{"formula": "monoclinic VHf2SSe5", "sg": "Cm, monoclinic", "xc": "HSE06+D3(BJ)", "maximum atom-resolved spin moment [μB]": 1.740}
{"formula": "Na3Sr2NpO6", "sg": "C2/m", "xc": "r2SCAN shifted to the HSE06 gap", "long-wavelength index of refraction": 1.78, "clamped-ion dielectric permittivity ε(∞)": 3.18, "refractive index n (λ = 589 nm)": 1.81, "long-wavelength birefringence": 0.061, "double refraction for 589 nm light": 0.067, "Vd": 35}
{"formula": "α-GaF3(11-20) covered by tetragonal GeO2(100)", "xc": "r2SCAN+rVV10 with HSE06 band edges", "VBO (GeO2 − GaF3) [eV]": 3.15, "CBO (GeO2 − GaF3) [eV]": -0.86}
{"formula": "triclinic Yb2Te2S2O13", "sg": "P-1, triclinic", "xc": "r2SCAN", "⟨V_Bader⟩(Yb) [Å³]": 12.4, "⟨V_Bader⟩(Te) [Å³]": 19.4, "⟨V_Bader⟩(S) [Å³]": 3.4, "⟨V_Bader⟩(O) [Å³]": 15.9}
{"formula": "ternary skutterudite Rh2Ge3Se3", "case": "(10-11) slab, top layer half a plane of Ge2Se2, then GeSe2, Ge, 4 Rh, Ge, GeSe2, Ge2Se2 and GeSe2", "xc": "r2SCAN", "E_surf [J/m²]": 1.06}
{"formula": "monoclinic CsLiSnTe2", "sg": "C2/m, monoclinic", "xc": "r2SCAN+rVV10", "Li quadrupolar coupling constant CQ (absolute value) [MHz]": 0.030, "highest Li NQR frequency [MHz]": 0.016, "electric field gradient (EFG) Vzz at tin nuclei [×10²¹ V/m²]": -15.8, "EFG asymmetry (Sn)": 0.06}
{"formula": "monoclinic La4NiAu", "sg": "P21/m, monoclinic", "xc": "r2SCAN", "elastic modulus c11 [GPa]": 53.0, "elastic modulus c12 [GPa]": 22.1, "elastic modulus c13 [GPa]": 33.8, "elastic modulus c22 [GPa]": 49.9, "elastic modulus c23 [GPa]": 24.0, "elastic modulus c33 [GPa]": 80.9}
{"formula": "rhombohedral strontium bromide (SrBr2)", "sg": "R-3m, rhombohedral", "xc": "LDA", "calculated Eg^dir [eV]": 3.992}